Q: What does DFT (r2SCAN) give for Fe2Co2Al [R-3m]?
A: The net magnetic moment is 7.9 μB/formula unit.

Task: estimate the r²SCAN+rVV10 result for CsNbSeS2 [P-1, #2].
Answer: total spin moment 0.00 μB per formula unit

Task: estimate the DFT (r2SCAN) result for NbCo3B2 [P6/mmm, #191].
Answer: magnetic moment 0.00 μB per formula unit

Task: estimate the DFT (r2SCAN) result for Al2Nb6O11 [P-3m1, #164].
Answer: magnetic moment 0.00 μB/formula unit

Q: What does DFT (r2SCAN) give for Mg14AlBi [P-6m2, #187]?
A: The magnetic moment is 0.00 μB/formula unit.

Q: What does DFT (PBEsol) give for Co2TiSnO6 [R3] (remark: another spin order may be lower)?
A: The net moment is 6.0 μB per formula unit.

Q: What does DFT (PBE) give for MnCoPdNi [Pmm2] (remark: another spin order may be lower)?
A: The net moment is 6.37 μB/formula unit.

Task: estimate the DFT-LDA result for CaNi5 [P6/mmm, #191].
Answer: total spin moment per formula unit 0.00 μB

Q: What does DFT (PBE) give for HfMo4Si3 [I4/mcm, #140]?
A: The net magnetic moment is 0.00 μB per formula unit.

Task: estimate the DFT (r2SCAN) result for CrAlSi [I4mm, #107] (remark: the magnetic order is undecided).
Answer: magnetic moment 0.00 μB per formula unit

Q: What does PBE+U give for EuCo4Sn6 [I-42m, #121]?
A: The magnetic moment is 0.00 μB per formula unit.

Task: estimate the DFT (r2SCAN) result for CsSnCl3 [R3c].
Answer: magnetic moment 0.00 μB/formula unit

Task: estimate the DFT (r2SCAN) result for Sc4Hf2Tc3Al3 [P-3m1, #164].
Answer: total magnetic moment per formula unit 0.00 μB

Task: estimate the DFT (PBEsol) result for TiTaO4 [Pmc21, #26].
Answer: magnetic moment per formula unit 1.0 μB

Task: estimate the DFT (PBE) result for Bi3O4Cl [C2/c, #15].
Answer: net magnetic moment per formula unit 0.00 μB

Q: What does DFT (r2SCAN) give for Rb3PdH3 [P4/mbm, #127]?
A: The magnetic moment is 0.00 μB/formula unit.

Task: estimate the DFT (r2SCAN) result for SrVNiAs2 [I-4m2, #119].
Answer: magnetic moment 0.00 μB/formula unit

Q: What does r²SCAN+rVV10 give for Cs3ThCl7 [R-3m, #166]?
A: The magnetic moment is 0.00 μB/formula unit.

Task: estimate the DFT (r2SCAN) result for Al2RhO5 [P4/mmm, #123] (remark: the magnetic order is undecided).
Answer: total spin moment 0.00 μB/formula unit

Task: estimate the N12 result for TaVIr2O8 [Immm].
Answer: total spin moment 0.00 μB/formula unit

Q: What does r²SCAN+rVV10 give for LiCaYMgS4 [P2/m]?
A: The net moment per formula unit is 0.00 μB.

Task: estimate the DFT (r2SCAN) result for Hf2TaSe2S4 [R-3m, #166].
Answer: total magnetic moment 0.82 μB per formula unit

Task: estimate the DFT (r2SCAN) result for Mn9Fe [P4/mmm].
Answer: total spin moment 5.74 μB/formula unit

Task: estimate the DFT (r2SCAN) result for Lu15Ga5Sn4 [Cmcm, #63].
Answer: total magnetic moment per formula unit 0.00 μB